According to r²SCAN+rVV10, SnSb (tin antimonide) in I4mm, no. 107 has a Sn-5s N(EF) per eV per Sn atom of 0.095, a Sn-5p N(EF) per eV per Sn atom of 0.21, a Sb-5s N(EF) per eV per Sb atom of 0.034 and a Sb-5p N(EF) per eV per Sb atom of 0.26.
At the r²SCAN+rVV10 level, SrCuCrTe₃ in Cmcm, no. 63 shows a Sr-4d N(EF) per eV per Sr atom of 0.041, a Cu-3d N(EF) per eV per Cu atom of 0.13, a Cr-3d N(EF) per eV per Cr atom of 0.19, a Te-5s N(EF) per eV per Te atom of 0.007 and a Te-5p N(EF) per eV per Te atom of 0.20.
According to r2SCAN, Sc₃Mg₃Rh₂ in P6̄2m, no. 189 has a Sc-3d N(EF) per eV per Sc atom of 0.88 and a Rh-4d N(EF) per eV per Rh atom of 0.24.
At the r2SCAN level, Co₂Ge (dicobalt germanide) in Pnma, no. 62 shows a Co-3d N(EF) per eV per Co atom of 0.74, a Ge-4s N(EF) per eV per Ge atom of 0.023 and a Ge-4p N(EF) per eV per Ge atom of 0.14.
According to r2SCAN, Ba₂Ir₃Al₉ in C2/c, no. 15 has a Ba-5d N(EF) per eV per Ba atom of 0.48, an Ir-5d N(EF) per eV per Ir atom of 0.29 and an Al-3p N(EF) per eV per Al atom of 0.27.
According to r2SCAN, LaIrIn₄Ga in P4/mmm, no. 123 has a Ga-4p N(EF) per eV per Ga atom of 0.20.
At the r2SCAN level, Pd7ZnSb2As2 in I4/mmm shows a Pd-4d N(EF) per eV per Pd atom of 0.22, a Zn-3d N(EF) per eV per Zn atom of 0.014, a Sb-5s N(EF) per eV per Sb atom of 0.067, a Sb-5p N(EF) per eV per Sb atom of 0.44, an As-4s N(EF) per eV per As atom of 0.024 and an As-4p N(EF) per eV per As atom of 0.48.
According to r2SCAN, V3Rh4Ge in P21 has a V-3d N(EF) per eV per V atom of 0.55, a Rh-4d N(EF) per eV per Rh atom of 0.17, a Ge-4s N(EF) per eV per Ge atom of 0.015 and a Ge-4p N(EF) per eV per Ge atom of 0.055.
At the r2SCAN level, Sc₂AgAu₃ in P4mm, no. 99 shows a Sc-3d N(EF) per eV per Sc atom of 0.48, an Ag-4d N(EF) per eV per Ag atom of 0.016 and an Au-5d N(EF) per eV per Au atom of 0.029.
According to r²SCAN+rVV10, AgIrBr6 in C2/m has an Ag-4d N(EF) per eV per Ag atom of 0.18, an Ir-5d N(EF) per eV per Ir atom of 1.47 and a Br-4p N(EF) per eV per Br atom of 0.39.
At the r2SCAN level, LaAg₃Ga in Cm, no. 8 shows a La-5d N(EF) per eV per La atom of 0.92, a La-4f N(EF) per eV per La atom of 0.093, an Ag-4d N(EF) per eV per Ag atom of 0.043, a Ga-4s N(EF) per eV per Ga atom of 0.044 and a Ga-4p N(EF) per eV per Ga atom of 0.46.
According to r2SCAN, Pt6ZnBi in P4/mmm has a Pt-5d N(EF) per eV per Pt atom of 0.64, a Zn-3d N(EF) per eV per Zn atom of 0.002, a Bi-6s N(EF) per eV per Bi atom of 0.001 and a Bi-6p N(EF) per eV per Bi atom of 0.039.